4H-stannic sulfide, F(S), site 2b at 1/3 2/3 0.38 by r²SCAN+rVV10 with HSE06 band edges (remark: further charges may be stable) -> unpaired electrons (charge +1) 0.00, unpaired electrons (charge 0) 1